DFT results

Crystal  Space group  Functional  Negative of the ratio of the real to the imaginary part of the permittivity at 633 nm  Solar-weighted absorptance of an optically thick sample [%]  Visible light transmission (VLT) through a 10 nm film [%]  Hyperbolic window width [eV]  Average interband contribution to Im(ε) in the 800–2500 nm range
GaIrSr  #129  r²SCAN  0.13  46  32  0.00  30